First-principles data

DFT-r2SCAN gives Sc₂RuAl in P4/mmm a Sc 3d partial density of states at the Fermi level per eV per Sc atom of 0.38, a Ru 4d partial density of states at the Fermi level per eV per Ru atom of 0.19 and an Al 3p partial density of states at the Fermi level per eV per Al atom of 0.31.
DFT-r2SCAN predicts that La₃Ag₄P₄O₂ in I4/mmm has a La 5d partial density of states at the Fermi level per eV per La atom of 0.10, a La 4f partial density of states at the Fermi level per eV per La atom of 0.049, an Ag 4d partial density of states at the Fermi level per eV per Ag atom of 0.091, a P 3p partial density of states at the Fermi level per eV per P atom of 0.40 and an O 2p partial density of states at the Fermi level per eV per O atom of 0.025.
DFT-r2SCAN gives Ti₈ZnBi₂ in C2/m a Ti 3d partial density of states at the Fermi level per eV per Ti atom of 0.63, a Zn 3d partial density of states at the Fermi level per eV per Zn atom of 0.016, a Bi 6s partial density of states at the Fermi level per eV per Bi atom of 0.013 and a Bi 6p partial density of states at the Fermi level per eV per Bi atom of 0.12.
DFT-r2SCAN predicts that Hf₈C₂N₃ in C2/m has a Hf 5d partial density of states at the Fermi level per eV per Hf atom of 0.48, a C 2p partial density of states at the Fermi level per eV per C atom of 0.13 and a N 2p partial density of states at the Fermi level per eV per N atom of 0.086.
DFT-r2SCAN gives V₃SiN in Cmcm a V 3d partial density of states at the Fermi level per eV per V atom of 0.83, a Si 3p partial density of states at the Fermi level per eV per Si atom of 0.057 and a N 2p partial density of states at the Fermi level per eV per N atom of 0.088.
DFT-r2SCAN predicts that LiMg3Rh2 in P-3m1 has a Rh 4d partial density of states at the Fermi level per eV per Rh atom of 0.38.
DFT-r2SCAN gives Ti₄Mo₂Si₃C₃ in C2/c a Ti 3d partial density of states at the Fermi level per eV per Ti atom of 0.71, a Mo 4d partial density of states at the Fermi level per eV per Mo atom of 0.84, a Si 3p partial density of states at the Fermi level per eV per Si atom of 0.19 and a C 2p partial density of states at the Fermi level per eV per C atom of 0.072.
DFT-r2SCAN gives BaIr₂Ga₂ in Fddd a Ba 5d partial density of states at the Fermi level per eV per Ba atom of 0.035, an Ir 5d partial density of states at the Fermi level per eV per Ir atom of 0.044, a Ga 4s partial density of states at the Fermi level per eV per Ga atom of 0.005 and a Ga 4p partial density of states at the Fermi level per eV per Ga atom of 0.051.
DFT-r2SCAN predicts that Ca₂Pt₄Zn₃In in P-4m2 has a Ca 3d partial density of states at the Fermi level per eV per Ca atom of 0.25, a Pt 5d partial density of states at the Fermi level per eV per Pt atom of 0.17, a Zn 3d partial density of states at the Fermi level per eV per Zn atom of 0.009, an In 5s partial density of states at the Fermi level per eV per In atom of 0.091 and an In 5p partial density of states at the Fermi level per eV per In atom of 0.53.
DFT-r2SCAN predicts that Pd₆Sn₂Te in P-62m has a Pd 4d partial density of states at the Fermi level per eV per Pd atom of 0.21, a Sn 5s partial density of states at the Fermi level per eV per Sn atom of 0.051, a Sn 5p partial density of states at the Fermi level per eV per Sn atom of 0.39, a Te 5s partial density of states at the Fermi level per eV per Te atom of 0.097 and a Te 5p partial density of states at the Fermi level per eV per Te atom of 0.39.
DFT-r2SCAN gives UCo₄Sn in F-43m a U 6d partial density of states at the Fermi level per eV per U atom of 0.16, a U 5f partial density of states at the Fermi level per eV per U atom of 2.65, a Co 3d partial density of states at the Fermi level per eV per Co atom of 1.05, a Sn 5s partial density of states at the Fermi level per eV per Sn atom of 0.034 and a Sn 5p partial density of states at the Fermi level per eV per Sn atom of 0.22.
DFT-r2SCAN gives Y3Au2Ga4 in C2/m an Y 4d partial density of states at the Fermi level per eV per Y atom of 0.56, an Au 5d partial density of states at the Fermi level per eV per Au atom of 0.053, a Ga 4s partial density of states at the Fermi level per eV per Ga atom of 0.020 and a Ga 4p partial density of states at the Fermi level per eV per Ga atom of 0.17.
DFT-r2SCAN predicts that Y₂Pd₅Ga₃ in Cmc2₁ has an Y 4d partial density of states at the Fermi level per eV per Y atom of 0.61, a Pd 4d partial density of states at the Fermi level per eV per Pd atom of 0.18, a Ga 4s partial density of states at the Fermi level per eV per Ga atom of 0.051 and a Ga 4p partial density of states at the Fermi level per eV per Ga atom of 0.43.
DFT-r2SCAN predicts that Hf2Co3Cu4 in Fmmm has a Hf 5d partial density of states at the Fermi level per eV per Hf atom of 0.67, a Co 3d partial density of states at the Fermi level per eV per Co atom of 0.64 and a Cu 3d partial density of states at the Fermi level per eV per Cu atom of 0.097.
r2SCAN+rVV10 gives ordered TiTe₁.₅Se₀.₅ in Pm a Ti 3d partial density of states at the Fermi level per eV per Ti atom of 0.75, a Te 5s partial density of states at the Fermi level per eV per Te atom of 0.006, a Te 5p partial density of states at the Fermi level per eV per Te atom of 0.12 and a Se 4p partial density of states at the Fermi level per eV per Se atom of 0.089.
DFT-r2SCAN gives HfZrPdCu in Amm2 a Hf 5d partial density of states at the Fermi level per eV per Hf atom of 0.86, a Zr 4d partial density of states at the Fermi level per eV per Zr atom of 1.13, a Pd 4d partial density of states at the Fermi level per eV per Pd atom of 0.16 and a Cu 3d partial density of states at the Fermi level per eV per Cu atom of 0.13.